When Ag1 Pt9 Ta2 (space group P4/mmm) is calculated with r²SCAN, the formation energy is -0.56 eV per atom.
When Cs2U3MoO12 (space group R-3m) is calculated with r2SCAN+U, the energy above hull is 67 meV/atom and the density is 6.37 g/cm³.
We ran HSE06 on Pb1 S3 Ti1 (space group P4mm) and found that its computed smallest direct gap is 1.334 eV.
When AlTaO4(010) deposited on CaO2(001) is calculated with r2SCAN+rVV10 with HSE06 band edges, the valence offset (film less substrate) is -0.23 eV and the conduction offset (film less substrate) is -0.35 eV.
When A15 Mo3Sn (-3% biaxial strain parallel to (001), zero out-of-plane strain) is calculated with r2SCAN+D3(BJ), the computed band gap is 0.00 eV.
When P3121 GeO2(10-10) on P63/mmc Ru(10-11) is calculated with r2SCAN+rVV10 (remark: this method missed its lab check), the electronic permittivity of the film along the normal is 2.99.
We ran r²SCAN on Al2 Ca1 La3 (space group Pmc21) and found that its mean Bader basin volume (Ca) is 17.1 Å³, its mean Bader basin volume (La) is 28.7 Å³ and its mean Bader basin volume (Al) is 40.1 Å³.
When Sr6PN2 (space group R-3) is calculated with r2SCAN+rVV10, the field gradient's asymmetry (Sr) is 0.60 and the field gradient's asymmetry (P) is 0.00.
When B4 O11 Sc2 Sr2 (space group P-1) is calculated with GW (G₀W₀@r2SCAN), the computed least direct gap is 7.97 eV, the quasiparticle weight at valence top is 0.79, the quasiparticle weight at conduction bottom is 0.80, the computed band gap with spin-orbit coupling is 7.93 eV and the computed least direct gap with spin-orbit coupling is 7.97 eV.
When Mg1 Te2 Zn1 (space group P-4m2) is calculated with r2SCAN+rVV10, the bulk over shear modulus is 2.55, the longitudinal sound speed is 3.82 km/s, the transverse sound speed is 1.94 km/s, the mean sound speed is 2.17 km/s, the Debye temperature is 206 K and the minimum lattice thermal conductivity is 0.44 W/(m K).
When Ag3 Li1 O6 Ru2 (space group C2/m) is calculated with r²SCAN, the elastic constant (C11) is 172 GPa, the elastic constant (C12) is 61.0 GPa, the elastic constant (C13) is 86.0 GPa, the elastic constant (C22) is 174 GPa, the elastic constant (C23) is 84.3 GPa and the elastic constant (C33) is 357 GPa.
We ran r²SCAN on Ca4YO(BO3)3 (space group Cm) and found that its volume is 12.4 Å³ per atom.
When V3W3Sn2 (space group R32) is calculated with r²SCAN, the plasma frequency is 3.00 eV, the rms Fermi velocity is 3.51 ×10⁵ m/s, the resistivity times mean free path is 19.8 ×10⁻¹⁶ Ω m², the lowest plasma frequency is 2.96 eV, the highest plasma frequency is 3.08 eV and the resistivity times mean free path along best axis is 19.0 ×10⁻¹⁶ Ω m².
When Ga1 Pd6 W1 (space group P4/mmm) ((100) biaxial strain, ε = +2%) is calculated with TM, the density of states within about 0.2 eV of the Fermi level is 0.704 states/eV per atom.
We ran r²SCAN on Ca1 Pt2 Si1 Sn1 (space group P4/nmm) and found that its mean Bader basin volume (Ca) is 13.5 Å³, its mean Bader basin volume (Pt) is 25.9 Å³, its mean Bader basin volume (Sn) is 20.6 Å³ and its mean Bader basin volume (Si) is 11.8 Å³.
We ran r2SCAN+U on Cr1 O2 Sn1 (space group P63/mmc) (temperature: 600 K) and found that its median speed (heat carriers along the worst direction) is 4.2 km/s and its median lifetime (heat carriers along the worst direction) is 34 ps.